Computed values

1. cubic antiperovskite BiSr₃N, Biᵢ: r2SCAN+rVV10 with HSE06 band edges transition level above valence band (+1/-1) 0.19 eV, transition level below conduction band (+1/-1) 0.73 eV
2. Ga₂Hf₆B in P6̄2m, No. 189: DFT-r2SCAN formation energy -0.46 eV/atom
3. Sn₂Ca₃O₇ in Cmcm, No. 63: DFT-r2SCAN hole mass (along c) 1.2 m_e, hole mass (along b) 5.1 m_e, hole mass (along a) 42 m_e
4. (100)-oriented Sn₂Zn₂Sb₃As surface in C2, No. 5, terminated by half a layer of Sb over ZnSn, from the bulk band edges: r2SCAN+rVV10 surface electron affinity 4.53 eV